formula  symmetry  method  bulk elastic modulus [GPa]
TlAlCl2F4  C2/m  PET-MAD-S 1.6 (machine-learned potential)  34